First-principles data

With HSE06, we obtain for K₆H₄S [#63] a calculated E_g (direct) of 3.47 eV and a bandgap calculated with spin–orbit coupling (SOC) of 3.46 eV.
With HSE06, we obtain for Au2TeS [Cm] a calculated E_g (direct) of 1.64 eV.
Calculations on C₂H₅Li₂NO₆S [#33] with HSE06 yield a calculated E_g (direct) of 7.36 eV and a bandgap calculated with spin–orbit coupling (SOC) of 7.32 eV.
With HSE06, we obtain for PtCrGeO₆ [#102] a calculated E_g (direct) of 1.57 eV and a bandgap calculated with spin–orbit coupling (SOC) of 1.54 eV.